compound & symmetry & functional & result \\
\hline
TiTaO4 & I-4m2 & PBEsol & volume of the unit cell (Z = 2) 146.8 Å³ \\
monoclinic Ga1 In5 Se6 & Cm, monoclinic & r2SCAN+D3(BJ) & volume of the unit cell (24 atoms) 688.9 Å³ \\
hexagonal K1 Ni1 O3 & P6$_3$/mmc, hexagonal & r2SCAN+U & volume of the unit cell 137.5 Å³; number of atoms in the cell 10 \\
rhombohedral iridium trioxide & R$\bar{3}$c, rhombohedral & r2SCAN & volume of the unit cell (hexagonal axes) 257.9 Å³; number of atoms in the cell 24 \\